First-principles data

Nb4TaC2N3 (space group P-6m2) | MACE-MPA-0 (machine-learned potential) | shear modulus (Hill average) 123.4 GPa | Young's modulus (Hill average) 330.4 GPa | elastic constant C11 540.4 GPa | elastic constant C12 254.0 GPa | elastic constant C13 214.2 GPa | elastic constant C33 637.2 GPa
RhTeBr (space group P3m1) | BEEF-vdW | shear modulus (Hill average) 9.79 GPa | Young's modulus (Hill average) 25.08 GPa | elastic constant C11 75.42 GPa | elastic constant C12 24.82 GPa | elastic constant C13 6.32 GPa